Calculated properties

Crystal	Symmetry	System	Method	Remark	Result
orthorhombic Sn3InAu2	Ibam, #72	-	r2SCAN	-	DOS at EF 0.41 per eV per atom
C10H7BrN2O2	P-1	-	r2SCAN+rVV10	-	mean Bader charge on carbon atoms 0.30 e; mean Bader charge on hydrogen atoms 0.15 e; mean Bader charge on oxygen atoms -1.18 e; mean Bader charge on nitrogen atoms -0.78 e; mean Bader charge on bromine atoms -0.11 e
TaO2Br	Cmcm	-	HSE06	-	calculated direct gap Eg^dir 2.84 eV; calculated band gap with SOC 2.75 eV; calculated spin-orbit-corrected direct band-gap energy 2.75 eV
BiBO3	P21/c	Eu on Bi's site	HSE06	-	(0/−1) CTL above the VBM 2.73 eV; (0/−1) CTL below the CBM 1.70 eV; (−1/−2) CTL above the VBM 4.06 eV; (−1/−2) CTL below the CBM 0.37 eV
rhombohedral Al3GaCa2	R-3m, #166	-	r2SCAN	-	V/N 21 Å^3/atom
cubic TlNaCs2Br6	Fm-3m, #225	-	r2SCAN+rVV10	-	E(VB) − E(VB−1) 0.00 eV
rhombohedral β-copper thiocyanate	-	N/S site exchange, charge: 0	r2SCAN	-	formation energy of a close antisite pair 1.03 eV
CaAl2Sn2	P-3m1	-	r2SCAN	-	400–700 nm absorption cross section per volume of a sphere in water in the small-particle limit 6.3 μm²/μm³; 700–1350 nm absorption cross section per volume of a sphere in water in the small-particle limit 1.1 μm²/μm³
Zr5NbN6	C2/m	-	r2SCAN	-	interband imaginary permittivity ε″ at 0.5 eV 137; interband imaginary permittivity ε″ at 0.75 eV 123; interband imaginary permittivity ε″ at 1 eV 39; interband imaginary permittivity ε″ at 1.25 eV 17; interband imaginary permittivity ε″ at 1.5 eV 9.1; interband imaginary permittivity ε″ at 2 eV 3.8
monoclinic gallium(III) oxide	-	silver interstitial (Ag_i)	DD-RSH-CAM	further charges may be stable	zero-phonon line for electron capture in charge state +2 3.90 eV; relaxation energy for electron capture in charge state +2 0.98 eV; luminescence band maximum for radiative capture of an electron by the defect with charge +2 2.93 eV; PL FWHM (300 K, electron capture, initial charge +2) 0.66 eV
ZrO2(210) (Pca21)/Zn2PN3(100) (Cmc21) stack	-	-	r2SCAN+rVV10	-	ideal work of separation 1.90 J/m²; smallest cross-interface atomic separation 1.94 Å; dipole-induced potential shift at the interface -0.386 eV
ScAlGe	Cmcm	-	r2SCAN	-	DOS at EF 0.31 per eV per atom